Calculated properties

* CaSnAs2 (I-42d, tetragonal): r²SCAN total magnetic moment 0.00 μB per formula unit
* Zn8Co15ScS32 (R-3m, rhombohedral): r²SCAN magnetic moment 0.00 μB per formula unit
* CsCo3O6 (C2/m, monoclinic): r2SCAN+U total magnetic moment per formula unit 0.00 μB
* MgNb2N4 (P3, trigonal): r²SCAN total spin moment per formula unit 0.09 μB
* InPuCl5 (P1, triclinic): r2SCAN+U magnetic moment 0.00 μB/formula unit
* Cs3Mo2Br9 (P6_3/mmc, hexagonal): r2SCAN+U+rVV10 net moment per formula unit 0.00 μB
* Ba3Ti2MnO9 (P-3m1, trigonal): HSE06 (remark: other calculations of this phase find no net moment) magnetic moment per formula unit 3.0 μB
* Cr16Ta15NbO88 (R3m, rhombohedral): r2SCAN+rVV10 net magnetic moment 0.00 μB per formula unit
* HfVZr2S8 (C2/m): revPBE (remark: another spin order may be lower) magnetic moment 0.99 μB per formula unit
* Rb4CdPu3S8 (R-3m): r2SCAN+rVV10 total spin moment 14.00 μB/formula unit
* Ra2SiO4 (Pnma, orthorhombic): r²SCAN total spin moment 0.00 μB/formula unit
* Na4CoAuO5 (Cmcm): r2SCAN+U total magnetic moment 0.00 μB/formula unit
* Sr2Pb (Fm-3m, cubic): r²SCAN net moment per formula unit 0.00 μB
* CuHg3Te2I3 (P1): r2SCAN+rVV10 magnetic moment 0.00 μB per formula unit
* NiVO4 (C2/m): r2SCAN+U magnetic moment 0.00 μB per formula unit
* Cs2Pd3S4 (Fmmm, orthorhombic): HSE06 total magnetic moment 0.00 μB per formula unit
* V2CdCl6 (C2/m, monoclinic): HISS (remark: not the ground state) net magnetic moment 6.00 μB per formula unit
* RbLa4As2Te3 (P6_3/mmc, hexagonal): r²SCAN total magnetic moment 0.00 μB per formula unit
* K2MgNp3O12 (C2/m, monoclinic): r²SCAN total spin moment 1.00 μB per formula unit
* Al2CO (I-42d, tetragonal): HSE06+D3 total spin moment 0.00 μB/formula unit
* Tl2O (R-3m): rev-vdW-DF2 total spin moment 0.00 μB per formula unit
* SrThAu2Ge2 (P-3m1): PBEsol magnetic moment 0.00 μB/formula unit
* Li4Y3VO8 (C2, monoclinic): r2SCAN+U M_tot 0.00 μB per formula unit
* NaBi2MnO6 (R3, rhombohedral): r2SCAN+U total spin moment per formula unit 2.0 μB